r2SCAN with spin–orbit coupling gives BaPd2Se4 in P21/m (remark: The undoped crystal's own electrons and holes change the coefficient by 10 μV/K or more up to 10¹⁸ per cm³ at 600 K and up to 10¹⁹ at 900 K, and the second set's often at heavier doping and lower temperature too. Those values, of which some even have their sign reversed, hang on the gap, and on giving electrons and holes the same relaxation time. r2SCAN usually makes a gap too narrow. HSE06 gives these bands a gap of 1.09 eV) a S (undoped, highest-σ direction, 600 K) of -349 uV/K, a S (undoped, highest-σ direction, 900 K) of -289 uV/K, a Seebeck coefficient S of the undoped material at 600 K along the axis of second-highest conductivity of -69 uV/K, a Seebeck coefficient S of the undoped material at 900 K along the axis of second-highest conductivity of -322 uV/K, a thermoelectric power of the undoped crystal along its least conducting principal axis at 600 K of -417 uV/K and a thermoelectric power of the undoped crystal along its least conducting principal axis at 900 K of -78 uV/K.